Task: estimate the LDA result for Fe₂Si (space group P3̄m1, #164).
Answer: conventional cell volume (6 atoms) 60.64 Å³ and volume per atom 10.11 Å³